Calculated properties

| Crystal | Symmetry | Functional | Result |
|---|---|---|---|
| TiFe4Au | F-43m, cubic | MACE-MPA-0 (machine-learned potential) | conventional cell volume 319.9 Å³; number of formula units Z 4 |
| In2O3 | C2/m | DFT (PBEsol) | unit cell volume 263.9 Å³; number of atoms in the cell 20 |
| GaSbI | P-3m1 | PBE+D3(BJ) | unit cell volume (Z = 2) 173.6 Å³; volume per atom 28.93 Å³ |
| K3InSi2O7 | P63/mmc, hexagonal | r2SCAN meta-GGA | unit cell volume 382.2 Å³; number of atoms in the cell 26 |
| TlBiW2O6 | Pmm2 | PET-OMat-S (machine-learned potential) | cell volume V 142.8 Å³; number of formula units Z 1 |
| PbCd3S4 | Cm, monoclinic | N12 | unit cell volume (Z = 2) 413.4 Å³ |
| Ta6CuP2 | P-62m, hexagonal | r2SCAN meta-GGA | unit cell volume (9 atoms) 142.0 Å³ |
| ScAgCdAl | F-43m, cubic | DFT (PBEsol) | unit-cell volume (Z = 4) 293.2 Å³ |
| NaMgCuSe2 | P2/c, monoclinic | r2SCAN+SOC | cell volume (Z = 2) 235.6 Å³ |
| C10H12N2O5 | P21, monoclinic | r2SCAN+rVV10 | volume of the unit cell 491.8 Å³; number of formula units Z 2 |
| ZrTi2Fe4As4 | Pm, monoclinic | r2SCAN meta-GGA | unit cell volume (Z = 1) 173.2 Å³ |
| B2 ScIr | - | vdW-DF2 | unit-cell volume (2 atoms) 35.94 Å³ |
| Hf3Ru3BiP2 | P-6, hexagonal | PET-OMat-S (machine-learned potential) | unit cell volume 151.9 Å³; number of formula units Z 1 |
| cubic sodium chlorate | - | B3LYP | volume of the unit cell (Z = 4) 294.0 Å³; volume per atom 14.70 Å³ |
| Ag2In3 | P-3m1, trigonal | HSEsol | cell volume V (Z = 1) 110.7 Å³ |
| Ta3Nb2C5 | Cm, monoclinic | DFT (PBEsol) | cell volume V (20 atoms) 226.3 Å³ |
| ZrNbO3N | P-1 | r2SCAN meta-GGA | cell volume 270.5 Å³; number of formula units Z 4 |
| GeBr3 | R-3, rhombohedral | rev-vdW-DF2 | unit cell volume (hexagonal axes) 837.7 Å³; number of formula units Z 6 |
| PtHg | P4/mmm | BEEF-vdW | unit-cell volume (2 atoms) 37.38 Å³; volume per atom 18.69 Å³ |
| CsKSi2 | C2/c | r2SCAN+rVV10 | unit cell volume (32 atoms) 1120 Å³ |
| white tin (tin) | - | DFT (PBE) | cell volume 113.6 Å³; number of atoms in the cell 4 |
| CrPt4Cu3 | I4/mmm, tetragonal | DFT (PBEsol) | conventional cell volume (16 atoms) 214.1 Å³ |
| Sc2OsPt | Fm-3m, cubic | r2SCAN meta-GGA | volume of the conventional unit cell 269.9 Å³; number of atoms in the cell 16 |
| PtPd3Si4 | P4mm, tetragonal | SevenNet-l3i5 (machine-learned potential) | unit cell volume (Z = 1) 117.2 Å³; volume per atom 14.65 Å³ |